DFT results

Within r²SCAN, the (001) Sc$_{2}$CuAl surface [P4/mmm] (Sc-terminated, with Cu beneath and, on the other side, Al-terminated, with Sc beneath) is found to have an average surface formation energy of 1.73 J m-2 and an azimuthally averaged mean surface stress (tensile > 0) of 1.2 N/m. Within r²SCAN, HfTi$_{2}$Pd$_{2}$ [I4/mmm] is found to have a reflectance at 450 nm of 54 %, a reflectance at 550 nm of 64 %, a reflectance at 633 nm of 62 % and a reflectance at 650 nm of 62 %. Cs$_{6}$Ba$_{2}$Pd [P-3m1] was studied in r²SCAN+rVV10, where its ħω_p,a equals 2.79 eV, its ω$_{p}$,b equals 2.79 eV, its ω$_{p}$,c equals 0.79 eV and its ω$_{p}$ (maximum over directions) equals 2.79 eV. Within r²SCAN, Fe2PtGe [P4/mmm] is found to have a μ_0M_s of 1.24 T and a degree of spin polarisation at the Fermi energy of -31 %. Within r²SCAN+rVV10 and r²SCAN, Al$_{2}$Te$_{5}$ [C2/m] is found to have a Fröhlich α (electrons) of 0.978, an electron polaron binding energy of 17 meV, an effective mass of the electron polaron of 0.54 m₀ and an effective longitudinal optical phonon frequency of 17 meV. La$_{2}$ScPd$_{3}$Al$_{4}$ [P-4m2] was studied in r²SCAN, where its N(E$_{F}$) equals 0.78 per eV per atom. Within r²SCAN+rVV10, a-Sb$_{0.12}$Te$_{0.88}$ (remark: a learned potential made the glass) is found to have a harmonic specific heat at 100 K of 0.169 kJ/(kg K), a harmonic specific heat at 150 K of 0.183 kJ/(kg K), a harmonic specific heat at 200 K of 0.189 kJ/(kg K), a harmonic specific heat at 250 K of 0.191 kJ/(kg K), a harmonic specific heat at room temperature of 0.193 kJ/(kg K) and a harmonic specific heat at 400 K of 0.194 kJ/(kg K). Within r²SCAN with HSE06 band edges, a S-on-N substitution in Zn$_{4}$P$_{6}$ON$_{12}$ [I-43m] (remark: further charges may be stable) is found to have a ZPL position for hole capture by a center of charge -1 of 3.78 eV, a lattice reorganization energy λ (h⁺ capture, initial q = -1) of 1.13 eV, a mean phonon energy ħω for hole capture at q = -1 of 41 meV, a lower bound on the HR factor for hole capture at charge -1 of 27.6, a classical NMP hole-capture barrier (initial charge state -1) of 1.55 eV and a PL band maximum ħω_max for radiative capture of a VBM hole in charge state -1 of 2.65 eV. Within r²SCAN, Na2CeMgS4 [P2/m] is found to have an energy above the convex hull of 25 meV atom⁻¹, an energy of cohesion of 4.20 eV atom⁻¹ and a theoretical density of 3.22 g/cm3. Within r²SCAN with HSE06 band edges, a Ba antisite on the Ag site in BaAgSF [P4/nmm] (at the defect's most favorable μ limit) (remark: further charges may be stable) is found to have a formation energy (charge -1, Fermi level at VBM) of 6.22 eV. TbBi2O4Br [P4/mmm] was studied in HSE (remark: 4f levels left out), where its calculated smallest direct band-gap energy E$_{g}$,dir equals 2.84 eV, its calculated energy gap including spin-orbit interaction equals 2.09 eV and its calculated min. direct gap (incl. SOC) equals 2.68 eV. Within r²SCAN, LaCoRhPt$_{3}$ [Imma] (remark: not the ground state; doubtful: two programs disagree under PBEsol) is found to have a largest atomic spin magnetic moment of 2.189 μ_B. Within HSE, V2Al [Fmmm] (remark: doubtful: it includes the strain energy of another functional's geometry) is found to have a heat of formation of -0.22 eV atom⁻¹. Pd6Sn2Sb [P-62m] was studied in r²SCAN, where its Pd 4d orbital occupancy per atom equals 9.4, its occupied Pd 4d band centre relative to E$_{F}$ equals -3.25 eV, its Sn 5s orbital occupancy per atom equals 1.4, its occupied Sn 5s band centre relative to E$_{F}$ equals -8.15 eV, its Sn 5p orbital occupancy per atom equals 2.6 and its occupied Sn 5p band centre relative to E$_{F}$ equals -3.97 eV. ordered Ta$_{0.25}$Nb$_{0.75}$Mo [Pmm2] was studied in vdW-DF2, where its average volume per atom equals 18.2 A^3/atom. Ca$_{4}$Ir$_{8}$P$_{7}$ [P2$_{1}$/m] was studied in r²SCAN, where its calculated energy gap including spin-orbit interaction equals 0.00 eV.